First-principles data

formula; space group; method; heat capacity at constant volume (50 K) [J/(mol K)]; heat capacity at constant volume (100 K) [J/(mol K)]; heat capacity at constant volume (200 K) [J/(mol K)]; heat capacity at constant volume (298 K) [J/(mol K)]; heat capacity at constant volume (600 K) [J/(mol K)]; heat capacity at constant volume (1000 K) [J/(mol K)]
SrAg(SeO3)2; C2/c; r2SCAN; 55; 109; 166; 197; 232; 243
GaLaOSe2; Pca21, #29; r2SCAN; 38.0; 74.5; 104.5; 114.5; 122.0; 123.5
EuSn; Cmcm; r2SCAN; 30.0; 43.2; 48.0; 49.0; 49.6; 49.8
Na2PbO2 (sodium plumbite); Pbcn, #60; r2SCAN; 30.5; 60.5; 95.5; 109.0; 120.5; 123.0
BiKP2S6; P21, #4; r2SCAN; 73; 134; 191; 216; 240; 246
Cr2Te2BrCl; Pmm2, #25; r2SCAN+rVV10; 51.0; 100.8; 133.2; 141.6; 147.6; 148.8
RuBi2Ba3O9; P-1, #2; r2SCAN; 99; 190; 285; 326; 360; 369
TaCu3TeSe3; R3m, #160; r2SCAN; 72.0; 138.4; 180.0; 190.4; 196.8; 198.4